DFT results

With GGA-PBEsol, we obtain for TaV2Ni6Mg3 (Cmmm) a unit cell volume (24 atoms) of 309.8 Å³.
With r2SCAN meta-GGA, we obtain for tetragonal CsRbOs₄O₁₂ (I4̄m2) a unit cell volume of 518.7 Å³, a number of atoms in the cell of 36 and a volume per atom of 14.41 Å³.
Calculations on triclinic Cu₂Mn(AsO₄)₂ (P1̄) with r2SCAN+U yield a unit cell volume (13 atoms) of 156.7 Å³ and a volume per atom of 12.05 Å³.
Calculations on monoclinic tantalum monosulfide (Cm) with r2SCAN meta-GGA yield a unit cell volume of 131.1 Å³, a number of formula units Z of 4 and a volume per atom of 16.39 Å³.
With r2SCAN meta-GGA, we obtain for tetragonal Sc₃Ir₂ (I4/mcm) a unit cell volume (Z = 28) of 2607 Å³ and a volume per atom of 18.62 Å³.
Calculations on trigonal Sn₂Zn₂S₃Se (P3m1) with PET-OMat-S (machine-learned potential) yield a unit cell volume of 221.6 Å³ and a number of formula units Z of 1.
Calculations on orthorhombic In₃AlSb₃As (Amm2) with r2SCAN meta-GGA yield a unit cell volume of 512.1 Å³ and a number of atoms in the cell of 16.
With GGA-PBEsol, we obtain for trigonal LaErCu₂Si₂ (P3̄m1) a unit cell volume (6 atoms) of 114.8 Å³.
Calculations on tetragonal Ba₂LaTi₂O₇ (I4/mmm) with r2SCAN+U yield a unit cell volume (24 atoms) of 337.2 Å³.
With DFT-LDA, we obtain for Hf2ReRh (P4/mmm) a unit cell volume of 66.10 Å³, a number of atoms in the cell of 4 and a volume per atom of 16.52 Å³.
Calculations on monoclinic MgCd₂S₂Te (Cm) with PBE0-1/3 yield a unit cell volume of 328.5 Å³ and a number of formula units Z of 2.
Calculations on cubic GaAl₃As₄ (P4̄3m) with PET-OMAD-S (machine-learned potential) yield a unit cell volume of 183.0 Å³ and a number of atoms in the cell of 8.
With r2SCAN+D4, we obtain for triclinic (As₄S₄)₂(SCl₂) (P1) a unit cell volume of 508.6 Å³ and a number of formula units Z of 1.
Calculations on cubic iron (Fm3̄m) with AM05 yield a unit cell volume of 39.32 Å³, a number of atoms in the cell of 4 and a volume per atom of 9.830 Å³.
With GGA-PBEsol, we obtain for Sr3ZnTa2O9 (P-3m1) a unit cell volume of 192.6 Å³ and a number of formula units Z of 1.
Calculations on hexagonal KHgSb (P6₃/mmc) with PBE+D3(BJ) (remark: doubtful: it relaxed to a cell whose proportions differ from the given one's by over 8%) yield a unit cell volume (6 atoms) of 188.4 Å³.
With r2SCAN meta-GGA, we obtain for orthorhombic YMn₃O₆ (Pban) a unit cell volume (Z = 2) of 228.2 Å³.
With rMS-RPBEl, we obtain for orthorhombic HfPtZn (Cmcm) a unit cell volume of 203.3 Å³ and a number of formula units Z of 4.
Calculations on trigonal Ni₄Cu₃In₇ (P3m1) with GGA-PBEsol (remark: doubtful) yield a unit cell volume (14 atoms) of 266.8 Å³.
Calculations on cubic Fe₂PbO₄ (Fd3̄m) with PBEsol+U (remark: not the ground state) yield a unit cell volume (Z = 8) of 719.4 Å³.
Calculations on monoclinic Pb₄Cd₂Se₃Te₃ (Cm) with HSE06 hybrid DFT yield a unit cell volume of 712.8 Å³ and a number of formula units Z of 2.
With GGA-PBEsol, we obtain for rhombohedral VW₂N₃ (R32) a unit cell volume (hexagonal axes) of 171.2 Å³ and a number of formula units Z of 3.
Calculations on orthorhombic Ba₆SrCa₂Zn₃ (Cmm2) with BEEF-vdW yield a unit cell volume (Z = 2) of 1064 Å³ and a volume per atom of 44.32 Å³.
Calculations on tetragonal VSiO₄ (I4₁md) with GGA-PBEsol yield a unit cell volume (24 atoms) of 210.0 Å³.